According to r²SCAN, BaIr2BP (space group I4mm) has a mean Bader charge (Ba) of 1.32 e, a mean Bader charge (Ir) of -0.49 e, a mean Bader charge (B) of -0.05 e and a mean Bader charge (P) of -0.30 e. At the r²SCAN level, Fr4Mg3H10 (space group Cmce) shows a mean Bader charge (Fr) of 0.78 e, a mean Bader charge (Mg) of 1.65 e and a mean Bader charge (H) of -0.81 e. According to r²SCAN, ScPd2In7 (space group I4/mmm) has a mean Bader charge (Sc) of 1.39 e, a mean Bader charge (Pd) of -0.91 e and a mean Bader charge (In) of 0.06 e. At the r²SCAN level, Zr2CrCo3 (space group R-3m) shows a mean Bader charge (Zr) of 1.32 e, a mean Bader charge (Cr) of -0.02 e and a mean Bader charge (Co) of -0.88 e.